| Crystal | Space group | Case | Theory | Result | measured |
|---|---|---|---|---|---|
| tetragonal Ti2WIn | P4/mmm | - | HSE06 | minimum optical phonon frequency ω_min at the Γ point (imaginary modes negative) 121.4 cm^-1 | - |
| orthorhombic B5N4Sb | Imm2 | - | PBEsol | minimum optical phonon frequency ω_min at the Γ point (imaginary modes negative) -542.2 cm^-1 | - |
| rhombohedral tetraaluminium tricarbide | - | -2.4% uniaxial strain parallel to [11-20] | r2SCAN | minimum optical phonon frequency ω_min at the Γ point (imaginary modes negative) 176.0 cm^-1; Tr(κ_L)/3 at 300 K 30.37 W/(m K); lattice thermal conductivity perpendicular to the c axis at 300 K 31.79 W/(m K); lattice thermal conductivity parallel to c (300 K) 27.53 W/(m K); Tr(κ_L)/3 at 300 K with zero isotopic mass variance 30.43 W/(m K) | - |
| Li4ZrS4 | I-42m | - | HSE12s | minimum optical phonon frequency ω_min at the Γ point (imaginary modes negative) 120.5 cm^-1 | - |
| Ni2B | I4/mcm | - | CHGNet 0.3.0 (machine-learned potential) | minimum optical phonon frequency ω_min at the Γ point (imaginary modes negative) -280.7 cm^-1 | - |
| rhombohedral ordered Sn0.875Si0.125 | R3m | - | PBEsol | minimum optical phonon frequency ω_min at the Γ point (imaginary modes negative) 28.79 cm^-1 | - |
| alpha-PbO2-type tin(IV) oxide | Pbcn | - | r2SCAN+D3(BJ)-ATM | minimum optical phonon frequency ω_min at the Γ point (imaginary modes negative) 144.7 cm^-1; average high-frequency dielectric constant 4.187; direction-averaged n(0) 2.046 | SnO2 (rutile, P42/mnm): electronic permittivity 3.9, refractive index 2.006 |
| tetragonal Zr2PdAg3In2 | P-4m2 | - | PBEsol | minimum optical phonon frequency ω_min at the Γ point (imaginary modes negative) 27.61 cm^-1; ab-plane electron-phonon resistivity at 300 K 26.00 μΩ-cm; phonon-induced electrical resistivity in the c direction at 300 K 25.25 μΩ-cm; electron-phonon interaction constant lambda 0.276; electronic mean free path at T = 300 K 8.591 nm | - |